Calculated properties

According to PBEsol, AlInSc₂N₄ [R-3m, no. 166] has a conventional cell volume (hexagonal axes) of 260.0 Å³ and a number of formula units Z of 3.
At the CHGNet 0.3.0+D3(BJ) (machine-learned potential) level, AuHO [Aem2, no. 39] shows a unit-cell volume (Z = 4) of 148.0 Å³.
At the r2SCAN level, AcH₂F₆ [C2/m, no. 12] shows a cell volume V of 227.2 Å³ and a number of atoms in the cell of 18.
According to rev-vdW-DF2, PdP₂Br₄ [Immm, no. 71] has a unit cell volume of 489.7 Å³ and a number of formula units Z of 2.
At the PBEsol level, TaTiMo [I4mm] shows a unit-cell volume (Z = 2) of 97.74 Å³.
According to BLYP+SOC, In₂Sn [Fm-3m, no. 225] has a conventional cell volume of 422.0 Å³, a number of atoms in the cell of 12 and a volume per atom of 35.17 Å³.
According to PET-OMat-S (machine-learned potential), AuFe₂CrN [P4/mmm, no. 123] has a unit cell volume (5 atoms) of 58.37 Å³.
According to MACE-MPA-0 (machine-learned potential), LiRbTe₂ [P6₃/mmc, no. 194] has a unit-cell volume of 314.2 Å³, a number of formula units Z of 2 and a volume per atom of 39.27 Å³.
According to HSE06, WTa₃ [Immm, no. 71] has a cell volume V (8 atoms) of 139.7 Å³.
At the r2SCAN+rVV10 level, Tl₃SbS₄ [P-1, no. 2] shows a unit cell volume of 440.6 Å³, a number of formula units Z of 2 and a volume per atom of 27.54 Å³.
According to r2SCAN0, ZnPb₂O₃ [Immm, no. 71] has a cell volume of 183.5 Å³, a number of formula units Z of 2 and a volume per atom of 15.29 Å³.
According to LDA, GeSi3 [P-4m2] has a volume of the conventional unit cell of 80.25 Å³ and a number of formula units Z of 1.
According to r2SCAN, argutite (GeO₂) has a conventional cell volume of 55.86 Å³, a number of formula units Z of 2 and a volume per atom of 9.310 Å³.
At the vdW-DF-C09 level, Cu₄Pd [I4/m, no. 87] shows a volume of the conventional unit cell of 120.4 Å³ and a number of formula units Z of 2.
At the r2SCAN level, Ag2SiSeTe2 [Cmc21] shows a conventional cell volume (Z = 4) of 681.0 Å³.
According to r2SCAN, NbZrSr₂O₆ [P4/mmm, no. 123] has a volume of the conventional unit cell of 137.3 Å³, a number of formula units Z of 1 and a volume per atom of 13.73 Å³.
According to LDA+SOC, PtSr₂H₄ [I4/mmm, no. 139] has a cell volume (14 atoms) of 188.7 Å³.
According to r2SCAN, Ba₆Na₂₃B₃₀ [P4mm, no. 99] has a unit cell volume (Z = 1) of 1315 Å³.
According to r2SCAN, FeCrB₂ [Amm2, no. 38] has a cell volume of 65.76 Å³ and a number of atoms in the cell of 8.
At the PET-OMat-S (machine-learned potential) level, SnLaMg [Fmmm, no. 69] shows a cell volume V of 697.2 Å³, a number of formula units Z of 8 and a volume per atom of 29.05 Å³.
According to vdW-DF-cx, zinc-blende HgSe [F-43m] has a cell volume V of 234.2 Å³ and a number of atoms in the cell of 8.
At the r2SCAN level, Ta2W3Ru2 [R-3m] shows a cell volume (hexagonal axes, Z = 3) of 332.3 Å³.
According to rigid-ion Morse (force field), SnGe₂O₆ [C2, no. 5] has a unit-cell volume of 326.4 Å³, a number of atoms in the cell of 18 and a volume per atom of 18.14 Å³.
According to r2SCAN, Mg2SiGeAs4 [I-4] has a unit cell volume of 384.3 Å³ and a number of formula units Z of 2.
According to r2SCAN, K₄IO₅ [I4, no. 79] has a volume of the conventional unit cell of 357.2 Å³ and a number of formula units Z of 2.
According to r2SCAN, TiNi [I4/mmm] has a unit cell volume of 428.8 Å³ and a number of atoms in the cell of 32.
At the PBEsol level, InGaO3 [R-3] shows a conventional cell volume (hexagonal axes) of 335.9 Å³ and a number of atoms in the cell of 30.
According to MACE-MPA-0 (machine-learned potential), L21 SnNi₂Mg has a unit-cell volume of 234.4 Å³ and a number of formula units Z of 4.
At the r2SCAN+U level, ZrCrO₄ [P2/c, no. 13] shows a unit cell volume (Z = 2) of 122.9 Å³.
According to r2SCAN, Pd₂Cu₃AuPt₂ [Fmmm, no. 69] has a volume of the unit cell (Z = 4) of 455.6 Å³.
At the MACE-MPA-0 (machine-learned potential) level, SbB₇P₆As₂ [P3m1, no. 156] shows a unit cell volume of 225.0 Å³ and a number of atoms in the cell of 16.
At the r2SCAN level, TiRu2Os3Al4 [R-3m] shows a cell volume (hexagonal axes) of 409.5 Å³ and a number of atoms in the cell of 30.